Within HSE12s, the neutral point defect V_Ag in AgNiPtO4 [Imma] (28-site supercell) is found to have a net μ_spin per cell of 3 μ_B and a largest on-site spin moment of 1.305 μ_B. Within r2SCAN, the neutral point defect V_Ac (next to 1 N and 3 O) in Ac2NOCl [P3m1] (30-site supercell) (remark: doubtful: the moment doesn't fit the electron count, so bands are partly filled on this k-mesh) is found to have a net μ_spin per cell of 2.75 μ_B and a largest on-site spin moment of 0.756 μ_B. A neutral H vacancy in H2MnSeO5 [C2/c] (36-atom cell) was studied in LDA (remark: not the ground state), where its net μ_spin per cell equals 19 μ_B and its largest on-site spin moment equals 4.740 μ_B. Within r2SCAN, the point defect Gd_Ca in brownmillerite Ca2Al2O5 (1 out of 8) is found to have a net μ_spin per cell of 8 μ_B and a largest on-site spin moment of 6.843 μ_B. Within LDA, Rb9BaCu2Sb4 [Cm] (close pair) (remark: doubtful) is found to have a net μ_spin per cell of 0.000 μ_B. Within r2SCAN, a neutral Cd vacancy (site 3 of 4) in Mg2Cd4ZnSe7 [R3m] (42-atom cell) (remark: doubtful: the moment doesn't fit the electron count, so bands are partly filled on this k-mesh) is found to have a net μ_spin per cell of 1.749 μ_B and a largest on-site spin moment of 0.408 μ_B. Within optB88-vdW, the point defect Sn_Tl in Rb2NaTlF6 [Fm-3m] (1 out of 4) (remark: doubtful) is found to have a net μ_spin per cell of 0.294 μ_B and a largest on-site spin moment of 0.038 μ_B. Within r2SCAN+D3(BJ), the point defect Al_Se in BiSeO3Cl [P212121] (1 out of 4) is found to have a net μ_spin per cell of 1 μ_B and a largest on-site spin moment of 0.279 μ_B. Within r2SCAN, Cd substituting for In (next to 1 P and 3 Sb) in In2Al3P3Sb2 [R3m] (1 in 8) (remark: doubtful: the moment doesn't fit the electron count, so bands are partly filled on this k-mesh) is found to have a net μ_spin per cell of 0.556 μ_B and a largest on-site spin moment of 0.078 μ_B. Within r2SCAN+D3(BJ), Cd substituting for Al (next to 1 Al and 3 Te) in GaAl2Te3 [C2/m] (1 in 12) (remark: doubtful: the moment doesn't fit the electron count, so bands are partly filled on this k-mesh) is found to have a net μ_spin per cell of 0.750 μ_B and a largest on-site spin moment of 0.146 μ_B. The point defect Nb_Al in cubic AlAs (1 out of 27) was studied in r2SCAN, where its net μ_spin per cell equals 2 μ_B and its largest on-site spin moment equals 1.315 μ_B. The neutral point defect V_Co in LiZrCoGe [F-43m] (32-site supercell) was studied in r2SCAN, where its net μ_spin per cell equals 1 μ_B and its largest on-site spin moment equals 0.249 μ_B. Within r2SCAN, the point defect Sb_Ca in sodalite-type Ca4Al6O13 (1 out of 8) is found to have a net μ_spin per cell of 1 μ_B and a largest on-site spin moment of 0.233 μ_B. Within LDA, Ga substituting for Sn (site 1 of 4) in Mg3Sn5O8 [P4mm] (1 in 10) is found to have a net μ_spin per cell of 0.925 μ_B and a largest on-site spin moment of 0.188 μ_B. Ge substituting for Bi in Bi2S3O12 [C2/c] (1 in 4) was studied in r2SCAN, where its net μ_spin per cell equals 1 μ_B. The point defect Pb_Li in LiMnO2 [Fddd] (1 out of 8) was studied in r2SCAN+rVV10, where its net μ_spin per cell equals 1 μ_B and its largest on-site spin moment equals 4.322 μ_B.